First-principles data

Q: What does constrained RPA (on r²SCAN's bands without spin) give for TiCl3 [C2/c, no. 15] (bands: r2scan)?
A: The constrained-RPA on-site interaction U for the frontier d manifold is 3.3 eV, the cRPA Hund's coupling J for the frontier d bands is 0.38 eV, the U_cRPA/W for the frontier d states is 3.07 and the ion-to-ion electron-transfer cost over the orbitals' spread due to hopping is 2.34.